DFT results

At the r²SCAN level, SrCa3Si4 in Pmm2 shows a wavelength (dip in reflectance) of 420 nm and a reflectance (dip in reflectance) of 38 %.
At the r²SCAN level, Ti6Au2ON in Fm-3m shows a magnetisation of 0.24 T and a spin polarisation at Fermi level of 27 %.